{"compound": "hexagonal K2LiP", "space_group": "P63/mmc", "method": "LAK", "E_form [eV/atom]": -0.5}